Cs3UNp2Se6 (space group C2/m) / r²SCAN+rVV10 / VBM offset between the two spin channels: 2.19 eV / onset of opposite-spin states above the bottom of the conduction band: 0.39 eV